{"formula": "monoclinic ordered InSe0.5S0.5", "sg": "Cm", "case": "under uniaxial strain of +2% in the [010] direction", "xc": "rev-vdW-DF2", "strain-induced change in total energy [meV per atom]": 1.601, "uniaxial stress (tension positive) [GPa]": 1.012}
{"formula": "tetragonal InGaAsP", "sg": "P-4m2", "case": "under uniaxial strain of +1.5% in the [001] direction", "xc": "PBEsol", "strain-induced change in total energy [meV per atom]": 1.160, "uniaxial stress (tension positive) [GPa]": 1.052}
{"formula": "FeB", "sg": "Cmcm", "case": "+0.5% uniaxial strain along [010]", "xc": "TPSS", "remark": "doubtful", "strain-induced change in total energy [meV per atom]": 0.198, "uniaxial stress (tension positive) [GPa]": 1.818}
{"formula": "chalcopyrite CuAlSe2", "sg": "I-42d", "case": "-0.5% uniaxial strain along [001]", "xc": "SCAN", "strain-induced change in total energy [meV per atom]": 0.104, "uniaxial stress (tension positive) [GPa]": -0.285}
{"formula": "tetragonal Zn4As2IBr", "sg": "I-4", "case": "+1.6% (100) biaxial strain, out-of-plane dimension fixed", "xc": "PBEsol", "strain-induced change in total energy [meV per atom]": 3.617, "avg. in-plane stress (+ = tension) [GPa]": 1.371}
{"formula": "C8H8OS2", "sg": "P-1", "case": "+0.5% biaxial strain in the (001) plane", "xc": "MACE-MPA-0+D3(BJ) (machine-learned potential)", "remark": "doubtful: it relaxed to a cell whose proportions differ from the given one's by over 8%", "strain-induced change in total energy [meV per atom]": 0.035, "avg. in-plane stress (+ = tension) [GPa]": 0.115}
{"formula": "tetragonal BaSrCo4P8", "sg": "P4/mmm", "case": "biaxially strained by +3% in the (001) plane", "xc": "LDA", "remark": "doubtful", "strain-induced change in total energy [meV per atom]": 20.39}
{"formula": "wurtzite gallium phosphide", "sg": "P6_3mc", "case": "biaxially strained by +1.5% in the (11-20) plane", "xc": "MS-B86bl", "strain-induced change in total energy [meV per atom]": 6.370, "avg. in-plane stress (+ = tension) [GPa]": 3.071}
{"formula": "zinc-blende InP", "sg": "F-43m", "case": "-1.5% biaxial strain in the (110) plane", "xc": "r2SCAN", "strain-induced change in total energy [meV per atom]": 5.008, "avg. in-plane stress (+ = tension) [GPa]": -2.070}
{"formula": "tetragonal In3SbSe2", "sg": "I4/mmm", "case": "under uniaxial strain of +0.8% in the [110] direction", "xc": "MACE-MPA-0 (machine-learned potential)", "strain-induced change in total energy [meV per atom]": 0.384, "uniaxial stress (tension positive) [GPa]": 0.561}
{"formula": "nickel", "case": "biaxially strained by +0.5% in the (110) plane", "xc": "SevenNet-0 (machine-learned potential)", "strain-induced change in total energy [meV per atom]": 0.632, "avg. in-plane stress (+ = tension) [GPa]": 1.878}
{"formula": "tetragonal AgAl3As2Te2", "sg": "P-4m2", "case": "+1.6% (100) biaxial strain, out-of-plane dimension fixed", "xc": "PBEsol+D3(BJ)", "strain-induced change in total energy [meV per atom]": 5.968, "avg. in-plane stress (+ = tension) [GPa]": 2.280}